GaAuS₂ (space group Cc), Mg replacing Ga, under the most favorable growth conditions for the defect by r²SCAN with HSE06 band edges -> formation energy for EF in the middle of the band gap 0.06 eV
Ba₂Si₅N₈ (space group Pmn2₁), H in an interstitial position, under the most favorable growth conditions for the defect by r²SCAN with HSE06 band edges -> formation energy for EF in the middle of the band gap 1.64 eV
CdSiAsP (space group I2₁2₁2₁), O replacing P, under the most favorable growth conditions for the defect by r²SCAN with HSE06 band edges (remark: further charges may be stable) -> formation energy for EF in the middle of the band gap 2.03 eV
C₈H₄F₃N (space group P2₁/c), N vacancy defect, atomic chemical potentials pinned by the products of host decomposition by r²SCAN+rVV10 with HSE06 band edges -> formation energy for EF in the middle of the band gap 3.04 eV